First-principles data

PtGa [P63/mmc] by r2SCAN -> DOS(E_F) 0.23 per eV per atom
Bi₄SbS₇ [#8] by r2SCAN+rVV10 -> DOS(E_F) 0.31 per eV per atom
La₃Ir₂Pd₂Si₄ [#71] by r2SCAN -> DOS(E_F) 0.61 per eV per atom
Hf₂CuGe [#11] by r2SCAN -> DOS(E_F) 0.73 per eV per atom
BaAg₂SiTe₄ [#23] by r2SCAN+rVV10 -> DOS(E_F) 0.019 per eV per atom
Sc6Ir5Ge [Immm] by r2SCAN -> DOS(E_F) 0.27 per eV per atom
Tb₃Cu₄Sn₄ [#71] by r2SCAN -> DOS(E_F) 0.19 per eV per atom
TiPtSi [#11] by r2SCAN -> DOS(E_F) 0.37 per eV per atom
NbGaSi [Cmcm] by r2SCAN -> DOS(E_F) 0.22 per eV per atom
SrCuNpSe₄ [#11] by r2SCAN -> DOS(E_F) 0.40 per eV per atom
Pd₁₄PtIn [#38] by r2SCAN -> DOS(E_F) 1.28 per eV per atom
BaMg₂Zn₂ [#139] by r2SCAN -> DOS(E_F) 0.69 per eV per atom
Ba₂Ca₈Mg [#123] by r2SCAN -> DOS(E_F) 0.92 per eV per atom
Ba₂Sr₂In₂N [#141] by r2SCAN -> DOS(E_F) 0.63 per eV per atom
Sc₆Ag₅Ga [#65] by r2SCAN -> DOS(E_F) 0.66 per eV per atom
La₅Te₆ [#12] by r2SCAN+rVV10 -> DOS(E_F) 0.53 per eV per atom
LaMgNi₂Ge₂ [#164] by r2SCAN -> DOS(E_F) 0.63 per eV per atom
Au₂Sn₂Bi [#127] by r2SCAN -> DOS(E_F) 0.43 per eV per atom
La₅Rh₂Sn [#140] by r2SCAN -> DOS(E_F) 0.82 per eV per atom
Hf6In2Al [P-62m] by r2SCAN -> DOS(E_F) 0.57 per eV per atom
Ti₂Rh₃Sn₂ [#160] by r2SCAN -> DOS(E_F) 0.76 per eV per atom
V₄Mo₅Cr [#123] by r2SCAN -> DOS(E_F) 0.55 per eV per atom
Zr11Co4Zn9 [Cmmm] by r2SCAN -> DOS(E_F) 0.55 per eV per atom
SrLaPt2As2 [P-3m1] by r2SCAN -> DOS(E_F) 0.20 per eV per atom
ScRhAl2 [Pnma] by r2SCAN -> DOS(E_F) 0.33 per eV per atom
Ca₂Pt₄GaSn₃ [#115] by r2SCAN -> DOS(E_F) 0.46 per eV per atom
YZnIn6 [P4/mmm] by r2SCAN -> DOS(E_F) 0.46 per eV per atom
Ni₃CoS₄ [#215] by r2SCAN -> DOS(E_F) 0.62 per eV per atom
SrPtIn₃ [#107] by r2SCAN -> DOS(E_F) 0.42 per eV per atom
Sc₆Ag₂Al [#71] by r2SCAN -> DOS(E_F) 0.81 per eV per atom
Sr₃CrTa₂O₉ [#164] by r2SCAN+U -> DOS(E_F) 0.12 per eV per atom
HfNbMn4 [F-43m] by r2SCAN -> DOS(E_F) 0.51 per eV per atom